Computed values

tetragonal CaPt₂Y (space group P4/mmm, tetragonal), uniaxial strain ∥ [001]: +0.75%; DFT (PBEsol) (remark: doubtful); mean magnitude of the group velocity on the Fermi surface 6.902 10⁵ m/s
kagome KSb₅V₃; r²SCAN+rVV10; average net Bader charge per K atom 0.82 e; average net Bader charge per V atom 0.71 e; average net Bader charge per Sb atom -0.59 e